* Li6LaAs3 in R-3m, (10-17) surface: DFT (r2SCAN) surface energy 0.69 J/m²
* BaCuInSe3 in Cmcm: r2SCAN+rVV10 ΔHf -1.13 eV/atom
* lithium cerium phosphide (Li4CeP2) in R-3m, rhombohedral: DFT (r2SCAN) theoretical E_gap 0.00 eV
* calcium platinum silicide (Ca2Pt3Si) in R-3m, rhombohedral: DFT (r2SCAN) principal EFG component Vzz at the Ca site 0.28 ×10²¹ V/m², quadrupole asymmetry parameter for calcium 0.00, unsigned quadrupole coupling constant (QCC) of Ca 0.279 MHz, highest Ca NQR frequency 0.060 MHz, principal EFG component Vzz at the Si site 0.14 ×10²¹ V/m², quadrupole asymmetry parameter for silicon 0.00
* intermetallic SrPtGa in P6_3/mmc, hexagonal: DFT (r2SCAN) unscreened plasma energy of the conduction electrons 5.53 eV, lowest bare plasma energy over all polarisations 4.06 eV, lowest plasmon frequency 11.59 eV, plasmonic quality factor −ε1/ε2 at 633 nm 0.56, fraction of incident sunlight absorbed by an opaque specimen 37 %, visible light transmittance of a 10 nm film 43 %
* RbH5P2O8 in C2/c, monoclinic: r2SCAN shifted to the HSE06 gap direct absorption onset at α = 1 μm⁻¹ 8.55 eV, theoretical blueshift of the absorption onset from the bandgap 0.93 eV, direct absorption onset at α = 10 μm⁻¹ 9.30 eV, direct absorption coefficient at 589 nm 0.00 per μm, ideal solar cell efficiency for a 0.5 μm thick absorber with direct absorption only 0.0 %
* C4H5GdN2O7S in P2_1/c, monoclinic: r2SCAN+rVV10 shifted to the HSE06 gap direct absorption onset at α = 1 μm⁻¹ 4.83 eV, theoretical blueshift of the absorption onset from the bandgap 0.00 eV, direct absorption onset at α = 10 μm⁻¹ 5.10 eV, direct absorption coefficient at 589 nm 0.00 per μm, ideal solar cell efficiency for a 0.5 μm thick absorber with direct absorption only 0.0 %
* Zr3SiN in Cmcm, orthorhombic, (100) surface, slab thickness = 3.4 Å: MGGAC E_vac − EF 3.33 eV